When OsTe$_2$ (No. 205) (temperature: 600, bands: hse06) is calculated with Boltzmann transport with scattering in proportion to the density of states (r2SCAN's bands fitted to HSE06's, with spin-orbit coupling), the Seebeck coefficient without doping at 600 K, with scattering in proportion to the density of states is -208 μV/K.